## Be2BP2 in P2/m
DFT (r2SCAN) results
unit-cell volume: 132.7 Å³
number of atoms in the cell: 10
volume per atom: 13.27 Å³

## Nb<sub>2</sub>Mn<sub>4</sub>O<sub>9</sub> in No. 165
DFT-LDA results
volume of the conventional unit cell: 320.4 Å³
number of atoms in the cell: 30

## Pt<sub>7</sub>NiBa<sub>4</sub>P<sub>12</sub> in No. 2
PET-OMat-S (machine-learned potential) results
unit-cell volume (Z = 1): 547.4 Å³

## RhV<sub>3</sub>H in No. 40
r²SCAN+rVV10 results
unit cell volume: 222.2 Å³
number of atoms in the cell: 20

## B20 RuGe in P213
MACE-MPA-0 (a learned potential that was trained on PBE), at its own relaxed structure and not DFT's results
unit cell volume (8 atoms): 117.0 Å³

## ordered Cd<sub>0.5</sub>Zn<sub>0.5</sub>O in No. 141
SevenNet-0 (machine-learned potential) results
unit cell volume: 192.4 Å³
number of atoms in the cell: 16

## Pt<sub>5</sub>MgP in No. 123
DFT (PBEsol) results
cell volume V (7 atoms): 105.0 Å³

## ZrMn3Sb8 in R-3
DFT (r2SCAN) results
unit-cell volume (hexagonal axes): 929.9 Å³
number of formula units Z: 3